## Li2Tl3InI6 in C2/m
r2SCAN+rVV10 results
atomic volume: 36.4 Å^3/atom

## orthorhombic MgSc2In in #47
HSE06 results
softest optical mode frequency at q = 0 (negative if unstable): 119.9 cm^-1

## zircon-type HfSiO4(100)/orthorhombic Sr2PdO3(101) interface
r2SCAN+rVV10 results
ideal work of separation (W_sep): 0.81 J m⁻²
shortest distance across the interface: 1.92 Å
dipole potential step across the interface: 2.88 eV

## C12H10Br2O6 in P21/c
r2SCAN+rVV10 results
mean Bader atomic volume of carbon: 8.1 Å^3
mean Bader atomic volume of hydrogen: 6.9 Å^3
mean Bader atomic volume of oxygen: 16.4 Å^3
mean Bader atomic volume of bromine: 33.3 Å^3

## triclinic C18H24CuN12O10V2 in #2
r2SCAN+rVV10 shifted to the HSE06 gap results
static index of refraction (electronic only): 1.70
high-frequency dielectric constant: 2.89
index of refraction at 589 nm: 1.73
long-wavelength refractive-index anisotropy: 0.050
birefringence Δn at 589 nm: 0.055
reciprocal dispersive power: 41

## monoclinic TaV2SnS8 in #10, gallium replacing vanadium (Ga(V)) (site 2 of 2), 1/4 substitution
r2SCAN+D3(BJ)-ATM results
mean density of states in a window of roughly ±0.4 eV centred on E_F: 0.303 states/eV per atom
spin polarization around the Fermi energy: 74.27 %
net spin magnetisation per cell: 3.971 μB
maximum local spin moment: 1.601 μB

## trigonal Cs2Au3Br in #164
r2SCAN, for the best-conducting or the mean polarisation results
interband onset energy (interband ε₂ = 1, best-conducting or average polarisation): 1.68 eV
lowest plasmon excitation energy (polarization-averaged or polarized along the best-conducting direction): 3.15 eV

## rhombohedral ordered Hg0.2Cd0.8Te in #160
r2SCAN+rVV10 results
specific heat at constant volume at 298 K: 0.189 J/g·K

## tetragonal CuZnS2 in #115
r2SCAN results
magnetization: 0.020 T
P(E_F): 4 %

## MgIn2SiP4 in I-4
r2SCAN+rVV10 results
total magnetic moment per atom: 0.00 μB per atom

## tetragonal SrCaNb2O6 in #121
r2SCAN results
enthalpy of formation: -3.10 eV atom⁻¹

## P21/m Bi2In4S9(001) on F-43m GaSb(110)
r2SCAN+rVV10 results
ideal work of separation (W_sep): 0.71 J m⁻²
shortest distance across the interface: 2.36 Å
dipole potential step across the interface: -0.35 eV

## trigonal Fe7Mn3 in #156
SOGGA results
mean density of states in a window of roughly ±0.2 eV centred on E_F: 1.230 states/eV per atom

## orthorhombic AuGaS2 in #43
r2SCAN results
electron effective mass: 0.27 m0

## triclinic Bi7Nb3O18 in #1, chromium replacing niobium (CrNb), 1a (0.83, 0.64, 0.79)
r2SCAN with HSE06 band edges results
number of unpaired electrons in the +1 charge state: 0.00
number of unpaired electrons in the 0 charge state: 1
number of unpaired electrons in the -1 charge state: 2
number of unpaired electrons in the -2 charge state: 3

## monoclinic Li2Al2SeS3 in #5
r2SCAN results
enthalpy of formation: -1.42 eV atom⁻¹

## Ba4As2Cl in R-3m
r2SCAN+rVV10 results
mean Bader atomic volume of barium: 42.3 Å^3
mean Bader atomic volume of arsenic: 48.2 Å^3
mean Bader atomic volume of chlorine: 36.6 Å^3

## Sn2Hg2SeTe3 in R3m
LDA results
calculated VBM–CBM gap: 0.00 eV

## hexagonal U2PdGa3 in #194, (10-11) facet
r2SCAN results
E_surf: 1.40 J m⁻²

## K5AuO2Te in P4/mmm
r2SCAN+rVV10 results
K root mean square displacement (1D RMSD) at 0 K: 0.066 Å
Au root mean square displacement (1D RMSD) at 0 K: 0.037 Å
O root mean square displacement (1D RMSD) at 0 K: 0.065 Å
Te root mean square displacement (1D RMSD) at 0 K: 0.046 Å

## hexagonal Na3As in #194, calcium replacing sodium (CaNa), 4f position, fractional coordinates 1/3, 2/3, 0.58
r2SCAN with HSE06 band edges results
remark: further charges may be stable
ε(+/0) − E_v: 0.73 eV
E_c − ε(+/0): 0.01 eV

## trigonal Hf2PtS6 in #164
HSE06+D3 results
remark: without LO-TO splitting
highest phonon wavenumber at q = 0 (without LO–TO splitting): 352 cm^-1

## ScZrRuZn in P4mm
r2SCAN results
number of electrons in occupied 3d states per Sc atom: 1.9
occupied Sc 3d band centre relative to E_F: -1.87 eV
number of electrons in occupied 4d states per Zr atom: 3.2
occupied Zr 4d band centre relative to E_F: -2.26 eV
number of electrons in occupied 4d states per Ru atom: 7.4
occupied Ru 4d band centre relative to E_F: -2.44 eV

## trigonal Li2ZrAs2 in #164
r2SCAN results
colour parameter L*: 71
CIELAB red-green coordinate a*: 0.00
b*: 23
CIE 1976 a,b chroma: 23